Calculated properties

crystal & space group & method & power conversion efficiency under 520 nm laser illumination [%] & J–V curve fill factor at a laser wavelength of 520 nm [%] & short-circuit current density Jsc normalized to laser irradiance at 520 nm [mA/W] & open-circuit voltage under 520 nm laser illumination [V] \\
\hline
orthorhombic AlTe3Y & Cmc21 & a photovoltaic cell's simulation (drift-diffusion, with HSE06's gap and AMSET on r2SCAN's bands) & 31.6 & 82 & 399 & 0.96 \\